HSEsol run on MnCa15Sr8Sb16 (Cm, monoclinic) finished: magnetic moment = 5.00 μB per formula unit
r²SCAN run on GaZnMn2 (P4/mmm, tetragonal) (remark: other calculations of this phase find no net moment) finished: total spin moment = 6.25 μB per formula unit
r²SCAN run on Zr3MgY2Li2N7 (R3m, rhombohedral) finished: net magnetic moment = 0.00 μB per formula unit
vdW-DF run on Fe2VC (Pna21, orthorhombic) (remark: doubtful; another spin order may be lower) finished: magnetic moment = 2.59 μB per formula unit
r²SCAN run on Sn4CoLa2 (Amm2, orthorhombic) finished: magnetic moment per formula unit = 0.00 μB
r2SCAN+rVV10 run on TiZrCa2Ge2O10 (P-1, triclinic) finished: net magnetic moment = 0.00 μB/formula unit
r²SCAN run on Mg3Lu (Fm-3m, cubic) finished: net magnetic moment = 0.00 μB per formula unit
GGA-PBE run on alpha-MnTe (P63/mmc, hexagonal) finished: total spin moment = 0.00 μB per formula unit
LDA+SOC run on Ru3Ti5 (Im-3m, cubic) finished: magnetic moment per formula unit = 0.00 μB
HSE run on Ni5MnPd2Pt4Fe4 (P2/m, monoclinic) (remark: another spin order may be lower) finished: magnetic moment per formula unit = 25.44 μB
optB86b-vdW run on MoI2F6 (Cmmm, orthorhombic) finished: total magnetic moment = 0.00 μB per formula unit
r²SCAN run on Ag4FeY5 (P4/mmm, tetragonal) (remark: another spin order may be lower) finished: total magnetic moment = 1.60 μB per formula unit